Simulation summary

| Crystal | Space group | Theory | Result |
|---|---|---|---|
| In2AlGaTe4 | P1 | DFT (r2SCAN) | unit cell volume 261.3 Å³; number of formula units Z 1 |
| CoPtNiSi3 | Pmm2 | DFT (r2SCAN) | unit-cell volume 80.99 Å³; number of atoms in the cell 6 |
| AgIn31Sn8S32 | R3 | HSEsol | unit cell volume (hexagonal axes) 5685 Å³; number of formula units Z 3 |
| La4TeSe2S5 | P1 | DFT (PBEsol) | unit-cell volume (12 atoms) 288.7 Å³; volume per atom 24.06 Å³ |
| PbGe5C2 | P3m1 | r2SCAN+rVV10 | unit-cell volume (Z = 1) 161.5 Å³ |
| Zn2Mn3O8 | P4_332 | r2SCAN+U | unit cell volume (52 atoms) 548.1 Å³ |
| V2CuAl | P4/mmm | DFT (r2SCAN) | volume of the unit cell 53.96 Å³; number of formula units Z 1 |
| ZrBeAsP | Cc | DFT (r2SCAN) | conventional cell volume (Z = 4) 285.3 Å³ |